crystal	space group	method	remark	net moment [μB per formula unit]
LiFeVO4	Cmcm	PBE+U	-	0.00
Mn3Si2O(PO4)6	R-3	r²SCAN+U	-	0.00
rhombohedral GeSe	R3m	r²SCAN+rVV10	-	0.00
TiIrBr6	C2	DFT (r2SCAN)	another spin order may be lower	1.00
LiCrMnGe	F-43m	DFT (r2SCAN)	-	0.1
Na6Mo10O33	P-1	r²SCAN0	-	0.00
Ti3AuO	Pm-3m	DFT (r2SCAN)	-	1.89
PrOsC2	Amm2	DFT (r2SCAN)	4f moments left out	0.00